Calculated properties

DFT (r2SCAN) predicts that Ba1 Fe1 Sn3 in I4mm, no. 107 has a N(EF) including spin-orbit coupling of 0.33 per eV per atom.